Calculated properties

Q: What does DFT-r2SCAN give for K₂S₆TiU (Cm)?
A: The quadrupole coupling size (Ti) is 6.53 MHz and the highest NQR line (Ti) is 1.30 MHz.

Task: estimate the DFT-r2SCAN result for GeIrMg₂ (P6₃/mmc).
Answer: volume 17.3 Å³ per atom

Q: What does r2SCAN+rVV10 give for AgPaS₄Sr (Imma)?
A: The field gradient Vzz (Pa) is 39.7 ×10²¹ V/m² and the field gradient's asymmetry (Pa) is 0.33.

Task: estimate the r2SCAN+rVV10 result for Zn–Si–W–O glass (22.6 at.% Zn, 8 at.% Si, 7.7 at.% W and 61.7 at.% O) (remark: a learned potential made the glass).
Answer: harmonic heat capacity (100 K) 0.207 J/(g K), harmonic heat capacity (150 K) 0.291 J/(g K), harmonic heat capacity (200 K) 0.355 J/(g K), harmonic heat capacity (250 K) 0.404 J/(g K), harmonic heat capacity (300 K) 0.442 J/(g K) and harmonic heat capacity (400 K) 0.495 J/(g K)